First-principles data

r2SCAN run on phosgenite-type lead bromocarbonate finished: average electron effective mass = 0.54 mₑ
r2SCAN+rVV10 run on Ba2BiAlS5 (Cmc2_1) finished: average electron effective mass = 0.70 mₑ
PBEsol run on Li3POSe3 (Cm) finished: average electron effective mass = 0.82 mₑ
HSE06 run on CaPb3Ge2O8 (C2), +1% axial strain in the [010] direction (remark: doubtful) finished: average electron effective mass = 1.21 mₑ
r2SCAN run on Sr2MnMoN4 (Pmmn) finished: average electron effective mass = 1.10 mₑ
rVV10 run on C6H10INO2 (P-1) (remark: doubtful: the cell isn't fully relaxed) finished: average electron effective mass = 3.50 mₑ
r2SCAN run on KBa2BiO5 (Immm) finished: average electron effective mass = 0.90 mₑ
r2SCAN+U run on Fe2O3 (Ia-3) finished: average electron effective mass = 32.00 mₑ
r2SCAN run on Na4CrRh3S8 (R-3m) finished: average electron effective mass = 0.51 mₑ
HSE06+D3 run on carbon dioxide phase I, +3% axial strain in the [110] direction finished: average electron effective mass = 0.71 mₑ
r2SCAN+D3(BJ)-ATM run on potassium sodium niobate (KNaNb2O6) (R3m) finished: average electron effective mass = 0.74 mₑ
LDA run on InAlSe2 (Pnma) finished: average electron effective mass = 0.25 mₑ
r2SCAN run on LuInO3 (Pnma) finished: average electron effective mass = 0.35 mₑ
r2SCAN run on LaPtSbO6 (P312) finished: average electron effective mass = 3.40 mₑ
r2SCAN run on Na5US5 (C2/m) finished: average electron effective mass = 9.20 mₑ
r2SCAN+U run on FeSc2VO6 (P1) finished: average electron effective mass = 28.00 mₑ
r2SCAN run on La2S2HF (P-6m2), in the unit cell of La2Se2HF finished: average electron effective mass = 0.58 mₑ
r2SCAN+U run on BiCo(PO4)2 (P-3m1) finished: average electron effective mass = 5.60 mₑ
HSE06 run on MgHgTe2 (Pmn2_1) finished: average electron effective mass = 0.11 mₑ
r2SCAN run on Sr2CdReO6 (C2/m) finished: average electron effective mass = 2.80 mₑ
r2SCAN run on MgCdHg3S5 (R3m) finished: average electron effective mass = 0.08 mₑ
PBEsol run on silver gallium sulfide (AgGaS2) (P3m1), +1.5% axial strain in the [11-20] direction (remark: doubtful: the cells may differ in a second way, such as a distortion that only some of them made, so their differences needn't come from the stated change) finished: average electron effective mass = 0.30 mₑ
PBEsol run on InNbF6 (Fm-3m) (remark: doubtful) finished: average electron effective mass = 6.19 mₑ
r2SCAN run on cesium dichlorobromide (CsBrCl2) (R-3m) finished: average electron effective mass = 1.09 mₑ
rev-vdW-DF2 run on GeSi6C7 (I-4m2) (remark: doubtful) finished: average electron effective mass = 0.33 mₑ
r2SCAN+rVV10 run on lanthanum diselenide (LaSe2) (P2_1/c) finished: average electron effective mass = 0.41 mₑ
PBEsol run on hafnium germanate (HfGeO4) (P2_12_12) finished: average electron effective mass = 0.42 mₑ
r2SCAN run on Sr2GaTaO6 (I4/m) finished: average electron effective mass = 1.60 mₑ
r2SCAN+U run on TiW(PO4)3 (R3c) finished: average electron effective mass = 8.00 mₑ
PBEsol run on SrPbZr3O8 (Cm) finished: average electron effective mass = 1.66 mₑ
r2SCAN+rVV10 run on Fr2NbCl6 (Fm-3m) finished: average electron effective mass = 9.20 mₑ
r2SCAN+rVV10 run on Sr3P4 (Fdd2) finished: average electron effective mass = 0.81 mₑ